Simulation summary

| Compound | Symmetry | Method | Remark | Result |
|---|---|---|---|---|
| CuHg2AlTe4 | I-42m | r²SCAN | - | unit-cell volume 499.0 Å³; number of atoms in the cell 16; volume per atom 31.19 Å³ |
| V2Mo3 | R-3m | PET-OMAD-S (machine-learned potential) | - | unit-cell volume (hexagonal axes) 214.9 Å³; number of formula units Z 3 |
| MoGeAs | C2/m | HSE | - | unit-cell volume (12 atoms) 198.5 Å³ |
| BaNi2Si2O7 | I4/mmm | HISS | not the ground state | unit-cell volume 233.9 Å³; number of formula units Z 2 |
| tetragonal PbVO3 | - | r²SCAN+rVV10 | - | unit-cell volume 65.95 Å³; number of atoms in the cell 5; volume per atom 13.19 Å³ |
| Li2ZnSi | P63/mmc | r²SCAN | - | unit-cell volume (Z = 2) 124.6 Å³ |
| cubic antiperovskite La3AlN | - | r²SCAN+rVV10 | - | unit-cell volume (5 atoms) 131.2 Å³ |
| CsZnP | P-6m2 | r²SCAN0+SOC | - | unit-cell volume (3 atoms) 84.66 Å³ |
| AuSiNS | P21 | r²SCAN+rVV10 | - | unit-cell volume (16 atoms) 245.6 Å³ |
| K4Na5Lu9O18 | C2/m | GGA-PBEsol | - | unit-cell volume (Z = 2) 1006 Å³ |
| BaZrO3 | I4/mcm | PET-MAD-S 1.6+D3(BJ) (machine-learned potential) | - | unit-cell volume 294.2 Å³; number of atoms in the cell 20; volume per atom 14.71 Å³ |
| SnO2 | Pbca | r²SCAN | - | unit-cell volume 303.1 Å³; number of formula units Z 8; volume per atom 12.63 Å³ |
| Mg3GeO | Imma | SG4 | doubtful | unit-cell volume (Z = 4) 296.5 Å³; volume per atom 14.82 Å³ |
| BaTeO4 | C2/c | r²SCAN | - | unit-cell volume (24 atoms) 407.8 Å³ |
| TiNb7 | I4/mmm | LDA | - | unit-cell volume 271.4 Å³; number of atoms in the cell 16; volume per atom 16.96 Å³ |
| Mg2GeO4 | Cmc21 | HSE | - | unit-cell volume (28 atoms) 261.7 Å³; volume per atom 9.348 Å³ |
| Ta2WS6 | C2/m | r²SCAN+D3(BJ) | - | unit-cell volume (18 atoms) 341.1 Å³; volume per atom 18.95 Å³ |
| Sc11Te16 | P2/m | r²SCAN+rVV10 | - | unit-cell volume 787.9 Å³; number of atoms in the cell 27; volume per atom 29.18 Å³ |
| Nb3TiCN2 | Immm | r²SCAN | - | unit-cell volume (14 atoms) 167.0 Å³; volume per atom 11.93 Å³ |
| CaNiH3 | Pm-3m | revPBE | - | unit-cell volume (5 atoms) 44.89 Å³; volume per atom 8.978 Å³ |
| CaFeOSe | P21 | GGA-PBEsol | - | unit-cell volume 143.7 Å³; number of formula units Z 2 |
| SnCdO2 | P4/nmm | LDA | - | unit-cell volume 121.6 Å³; number of formula units Z 2 |
| RbAlSe2 | C2/c | r²SCAN+rVV10 | - | unit-cell volume (Z = 4) 491.8 Å³ |
| TiIrAuCu | Pmmm | r²SCAN | - | unit-cell volume (4 atoms) 58.11 Å³ |